- Ba4Sn3O10 in #64, substitutional F on the O site (FO): the study of a defect in HSE06 (with r2SCAN's lattice and size correction) defect acceptor ionization energy EA − EV calculated with HSE06 3.45 eV, HSE06 energy separation between the deepest defect level and the nearest band edge 1.28 eV, HSE06 donor transition level of the dopant below the conduction-band minimum 1.28 eV